With DFT (r2SCAN), we obtain for As in place of Ge at the interface of Al(001) on Ge(001) (1.55×10¹⁴ per cm²) (remark: an idealized interface; this method failed its lab check) an electron Schottky barrier height of 0.14 eV and a Φ$_{Bp}$ of 0.21 eV.
Calculations on WRh$_{3}$ (P6$_{3}$/mmc) with HISS+SOC yield a calculated E$_{g}$ of 0.00 eV.
Calculations on the (110) surface of ScPd (Pm-3m) with DFT (r2SCAN) yield a WF of 3.61 eV.
Calculations on tetragonal Cu$_{2}$HgSiTe$_{4}$ (110) covered by tetragonal Ca$_{2}$ZnN$_{2}$ (001) with r2SCAN+rVV10 yield a work of interfacial separation of 0.808 J m⁻², a minimum atom–atom distance between film and substrate of 1.81 angstrom and a dipole potential step across the interface of -2.68 eV.
With r2SCAN+rVV10, we obtain for SrLa$_{2}$GaN (P4/mmm) an abs. cross section per particle volume (small sphere in water, 400–700 nm) of 21 μm²/μm³ and an abs. cross section per particle volume (small sphere in water, 700–1350 nm) of 6.0 μm²/μm³.
With DFT (r2SCAN), we obtain for LiNpCu$_{2}$P$_{2}$ (P-3m1) an average Li Bader charge of 0.86 e, an average Np Bader charge of 1.55 e, an average Cu Bader charge of 0.05 e and an average P Bader charge of -1.25 e.
With DFT (r2SCAN), we obtain for pseudobrookite Sc$_{2}$TiO$_{5}$ a Fröhlich coupling constant α for holes of 2.94, an E$_{bind}$ of the hole polaron of 253 meV, a polaron mass for holes of 3.0 m₀ and an effective longitudinal optical phonon frequency of 83 meV.
With DFT (r2SCAN), we obtain for Rh$_{4}$Pb$_{5}$ (Fmmm) a ρ of 12.6 g/cm³.
With DFT-LDA, we obtain for ordered BiSeI$_{0.5}$Br$_{0.5}$ (Pm) (+2.4% [001] uniaxial strain, lateral dimensions fixed) a minimum optical phonon frequency ω$_{min}$ at the Γ point (imaginary modes negative) of 39.00 cm⁻¹.
Calculations on zinc silicon diarsenide (Pmc2$_{1}$) with hybrid DFT (HSE06) yield a calculated minimum direct energy gap of 0.98 eV. In the lab, ZnSiAs2 (chalcopyrite, I-42d) shows a smallest direct gap of 2.12 eV (300 K, A transition, pseudodirect material).
Calculations on BaSrSe2O6 (R-3) (+1.5% uniaxial strain along [1-100], other dimensions held) with hybrid DFT (HSE06) yield a calculated E$_{g}$ of 5.66 eV.
Calculations on BaCuV$_{2}$O$_{7}$ (Pnma) with hybrid DFT (HSE06) yield a calculated E$_{g}$ of 3.67 eV.